Simulation summary

PtGe3SeSTe2 (Pm) was studied in PET-OMat-S (machine-learned potential), where its unit-cell volume equals 185.2 Å³ and its number of atoms in the cell equals 8. Within GGA-PBE, Cs$_{2}$Te (Pnma, orthorhombic) is found to have a unit cell volume (12 atoms) of 657.4 Å³. Ca(SH)I (P63mc) was studied in r2SCAN+rVV10, where its volume of the unit cell equals 215.6 Å³ and its number of formula units Z equals 2. Within r2SCAN+rVV10, SnPO$_{3}$F (P2$_{1}$/c, monoclinic) is found to have a unit cell volume (Z = 4) of 347.3 Å³ and a volume per atom of 14.47 Å³. Y3Zn (P4/mmm) was studied in r²SCAN, where its unit cell volume (4 atoms) equals 113.0 Å³. GaAsP2 (Cm) was studied in PBE+D3(BJ), where its unit cell volume (24 atoms) equals 456.7 Å³. Y2Sc4InN7 (R3m) was studied in PET-MAD-S 1.6 (machine-learned potential), where its cell volume (hexagonal axes) equals 521.0 Å³ and its number of formula units Z equals 3. Cu$_{4}$In$_{3}$AlSe$_{8}$ (P1, triclinic) was studied in r²SCAN, where its conventional cell volume equals 380.6 Å³, its number of formula units Z equals 1 and its volume per atom equals 23.79 Å³. BaMg (Cmcm, orthorhombic) was studied in LDA, where its conventional cell volume equals 292.2 Å³ and its number of atoms in the cell equals 8. Within r2SCAN+rVV10, Zn$_{2}$(O$_{2}$)F$_{4}$ (Cm, monoclinic) is found to have a unit-cell volume (Z = 2) of 201.6 Å³. Sr3MnFeO7 (I4mm) was studied in r2SCAN+U, where its unit cell volume (Z = 2) equals 294.0 Å³. Sr$_{3}$CrO$_{5}$ (I4/mcm, tetragonal) was studied in GGA-PBE, where its unit-cell volume (36 atoms) equals 546.1 Å³ and its volume per atom equals 15.17 Å³. Within PBEsol+D3, LiGaGeO$_{4}$ (I$\bar{4}$, tetragonal) is found to have a volume of the unit cell of 175.4 Å³, a number of formula units Z of 2 and a volume per atom of 12.53 Å³. Within LDA, Cd$_{5}$HgSe$_{4}$Te$_{2}$ (P3m1, trigonal) is found to have a conventional cell volume (Z = 1) of 351.2 Å³. Within r²SCAN, LuAlTa$_{2}$O$_{8}$ (P2/m, monoclinic) is found to have a volume of the conventional unit cell (12 atoms) of 137.8 Å³ and a volume per atom of 11.48 Å³. Within r²SCAN, ScMgB (P$\bar{3}$m1, trigonal) is found to have a unit-cell volume of 200.3 Å³ and a number of formula units Z of 4.